DFT results

At the PBEsol+SOC level, PdNi3Ge2 (space group P4mm) shows a computed band gap of 0.0 eV. According to HSE06, Rb₆RuF₁₂ (space group R-3, #148) has a computed band gap of 0.1 eV.